Calculations on InSiTe in R-3m with G₀W₀@r2SCAN (with r2SCAN's spin-orbit coupling added) yield a calculated least direct gap by G0W0 with spin-orbit coupling of 1.12 eV and a calculated excess of the least direct gap over the band gap by G0W0 with spin-orbit coupling of 0.00 eV.

With G₀W₀@r2SCAN (with r2SCAN's spin-orbit coupling added), we obtain for Mg2ZnS3 in Cc a calculated least direct gap by G0W0 with spin-orbit coupling of 4.82 eV and a calculated excess of the least direct gap over the band gap by G0W0 with spin-orbit coupling of 0.00 eV.

With G₀W₀@r2SCAN (with r2SCAN's spin-orbit coupling added), we obtain for LuB3O6 in Cc a calculated least direct gap by G0W0 with spin-orbit coupling of 8.77 eV and a calculated excess of the least direct gap over the band gap by G0W0 with spin-orbit coupling of 0.33 eV.